Simulation summary

Compound, Symmetry, System, Method, Sommerfeld parameter γ [mJ/(mol K²)]
Al4Pt2W2Nb, C222, pressure: 8 GPa, PBEsol+DMFT, 13.302
(0001)-oriented Cu3Ni2Pt surface, R-3m, 12.5-Å-thick slab, PBEsol+DMFT, 32.868